Formula; Symmetry; Theory; Result
B2 NiTi; Pm-3m; SevenNet-0 (machine-learned potential); unit cell volume (Z = 1) 27.09 Å³
Ga₃Zr; Pm-3m; r2SCAN+rVV10; unit-cell volume (Z = 1) 67.68 Å³
CrFe₂S₄; Imma; DFT-r2SCAN; "unit cell volume 488.9 Å³; number of formula units Z 4"
AlRbSbCl₇; Cc; DFT-PBE; "cell volume V (Z = 4) 1537 Å³; volume per atom 38.43 Å³"
CrInTeO₆; P-31c; DFT-r2SCAN; cell volume V (18 atoms) 205.9 Å³
AlGa3P2As2; Pm; DFT-PBEsol; "unit-cell volume 171.3 Å³; number of atoms in the cell 8"
ZnMgSSe; P3m1; DFT-PBEsol; unit cell volume (4 atoms) 89.62 Å³
Al₆CuCo; P-6m2; PET-OMat-S (machine-learned potential); unit cell volume (Z = 1) 119.2 Å³
SnMgPb₂Se₄; P2/m; DFT-PBEsol; "cell volume V 207.4 Å³; number of atoms in the cell 8; volume per atom 25.93 Å³"
W₄HfO₁₂; P-1; DFT-HSE06; unit cell volume (Z = 1) 207.4 Å³
Zn₃As₂O₈; P2₁/c; DFT-r2SCAN; volume of the conventional unit cell (Z = 2) 344.8 Å³
hexagonal diamond Si; -; SevenNet-l3i5 (machine-learned potential); "unit cell volume 81.71 Å³; number of atoms in the cell 4; volume per atom 20.43 Å³"